DFT results

## Fe13Ge3 [#221], ε = +1.5% along [110], all other strain components zero
r2SCAN meta-GGA results
mean distance to the nearest neighbour: 2.482 Å
shortest distance from Fe to its first shell of neighbours: 2.453 Å
longest distance from Fe to its first shell of neighbours: 2.572 Å

## SrYPt2P2 [P-3m1]
r2SCAN meta-GGA results
interband ε2 (0.5 eV): 18
interband ε2 (0.75 eV): 11
interband ε2 (1 eV): 30
interband ε2 (1.25 eV): 34
interband ε2 (1.5 eV): 13
interband ε2 (2 eV): 7.8

## CeCd3 [#225]
r2SCAN meta-GGA results
plasma frequency: 4.43 eV
rms Fermi velocity: 6.30 ×10⁵ m/s
resistivity times mean free path: 16.2 ×10⁻¹⁶ Ω m²

## NaCaCd2GeBi [#11]
r2SCAN meta-GGA results
formation energy: -0.4 eV per atom